r²SCAN predicts that intermetallic V6WAl in No. 38 has a total magnetic moment of 0.62 μB/formula unit.
GGA-PBEsol gives MAX-phase CCr2Ge a total magnetic moment of 0.00 μB/formula unit.
r2SCAN+rVV10 predicts that FeIn2SSe3 in No. 1 has a total magnetic moment of 0.00 μB/formula unit.
LDA predicts that NiO6Sb2 in No. 65 (remark: another spin order may be lower) has a total magnetic moment of 2.10 μB/formula unit.
GGA-PBEsol predicts that HfMoO8TiZr in No. 3 (remark: another spin order may be lower) has a total magnetic moment of 1.97 μB/formula unit.
r²SCAN gives SrLaZnRuO6 in P21 a total magnetic moment of 0.00 μB/formula unit.
r2SCAN+rVV10 predicts that sodium gallium telluride (NaGaTe2) in No. 140 has a total magnetic moment of 0.00 μB/formula unit.
HSE predicts that GeHf4O16Zr3 in No. 119 has a total magnetic moment of 0.00 μB/formula unit.
PW91+U gives manganese nickel fluoride (MnNiF4) in No. 65 a total magnetic moment of 3.0 μB/formula unit.
r²SCAN gives lanthanum cobalt arsenide (La2Co3As4) in No. 115 a total magnetic moment of 0.89 μB/formula unit.
LDA (VWN) predicts that intermetallic Pu2Pt2Sn in No. 127 (remark: other calculations of this phase find no net moment) has a total magnetic moment of 10.14 μB/formula unit.
r²SCAN gives vanadium iron silicide (V5Fe2Si) in No. 224 a total magnetic moment of 2.93 μB/formula unit.
GGA-PBEsol predicts that intermetallic CoPd in No. 187 (remark: doubtful: the k-mesh, or the interpolation on it, may be too coarse) has a total magnetic moment of 2.27 μB/formula unit.
GGA-PBEsol gives intermetallic Sc5Fe4Cu in No. 123 (remark: another spin order may be lower) a total magnetic moment of 1.77 μB/formula unit.
r²SCAN gives copper gold telluride (CuAuTe4) in No. 13 a total magnetic moment of 0.00 μB/formula unit.
r²SCAN gives yttrium scandium boride (YScB8) in No. 127 a total magnetic moment of 0.00 μB/formula unit.
r²SCAN predicts that lanthanum iridium silicide (La3IrSi3) in No. 12 has a total magnetic moment of 0.00 μB/formula unit.
r2SCAN0 predicts that Al2HfO5 in Cmcm has a total magnetic moment of 0.00 μB/formula unit.
r²SCAN gives tin carbide (Sn5C) in No. 166 a total magnetic moment of 0.00 μB/formula unit.
r²SCAN predicts that Y2CuHfO6 in P21/m has a total magnetic moment of 0.00 μB/formula unit.
GGA-PBEsol predicts that intermetallic Ni2PdAl in No. 123 (remark: another spin order may be lower) has a total magnetic moment of 0.62 μB/formula unit.
HSE predicts that GaGeNbO6 in No. 102 has a total magnetic moment of 0.00 μB/formula unit.
GGA-PBEsol gives cobalt boride (Co2B) in No. 140 a total magnetic moment of 1.75 μB/formula unit.
r2SCAN+rVV10 predicts that gold tantalum telluride (Au3TaTe4) in No. 121 has a total magnetic moment of 0.00 μB/formula unit.